Nb2HfB4 [Immm] / PET-OMat-S (machine-learned potential) / unit-cell volume: 152.1 Å³ / number of formula units Z: 2 / volume per atom: 10.86 Å³
KBrF2 [P63/mmc] / r²SCAN+D3(BJ) / conventional cell volume (8 atoms): 187.1 Å³
AlYN2 [Pmc2_1] / r2SCAN / cell volume (Z = 2): 110.7 Å³
YMg2Si2 [P4/mmm] / r2SCAN / volume of the unit cell (Z = 1): 100.7 Å³